Calculated properties

ZrSn2GeO8 (I-4) by MACE-MPA-0 (machine-learned potential) -> conventional cell volume 270.9 Å³, number of atoms in the cell 24
MoTaGe2Si2 (Amm2, orthorhombic) by PET-OMAD-S (machine-learned potential) -> conventional cell volume 175.3 Å³, number of formula units Z 2
Au2FeZr5 (P4mm, tetragonal) by DFT (r2SCAN) -> conventional cell volume (Z = 1) 159.8 Å³, volume per atom 19.98 Å³
TaBa2RbO5 (Immm, orthorhombic) by DFT (r2SCAN) -> conventional cell volume 320.2 Å³, number of atoms in the cell 18
Au6RuHf2 (C2/m, monoclinic) by DFT (r2SCAN) -> conventional cell volume 315.1 Å³, number of formula units Z 2
TiLi8O6 (P63cm, hexagonal) by MACE-MPA-0+D3(BJ) (machine-learned potential) -> conventional cell volume (Z = 2) 283.9 Å³, volume per atom 9.463 Å³
Nb2Hf (P-6m2, hexagonal) by DFT (PBEsol) -> conventional cell volume 56.54 Å³, number of atoms in the cell 3
Ga2Si2O5 (Fm-3m, cubic) by hybrid DFT (HSE06) -> conventional cell volume (144 atoms) 2750 Å³
Sc2HfIr3 (P4/mmm) by DFT (r2SCAN) -> conventional cell volume 101.6 Å³, number of formula units Z 1
Al2PtRu2Ti (Cmmm, orthorhombic) by optPBE-vdW -> conventional cell volume 171.5 Å³, number of formula units Z 2
WSnO5 (I4mm, tetragonal) by DFT (PBEsol) -> conventional cell volume (Z = 2) 261.6 Å³
zinc-blende InSb (F-43m, cubic) by PBE+D3(BJ) -> conventional cell volume 278.2 Å³, number of atoms in the cell 8